Compound & Method & Remark & Result \\
\hline
amorphous Ge25Sb5Te53S17 & r2SCAN+rVV10 & a learned potential made the glass & harmonic heat capacity at 100 K 0.187 J/g·K; harmonic heat capacity at 150 K 0.216 J/g·K; harmonic heat capacity at 200 K 0.231 J/g·K; harmonic heat capacity at 250 K 0.239 J/g·K; harmonic heat capacity at 300 K 0.244 J/g·K; harmonic heat capacity at 400 K 0.249 J/g·K \\
amorphous Si76N24 (ρ = 2.488 g/cm³) & r2SCAN+rVV10 & a learned potential made the glass & harmonic heat capacity at 500 K 0.877 J/g·K; harmonic heat capacity at 600 K 0.912 J/g·K \\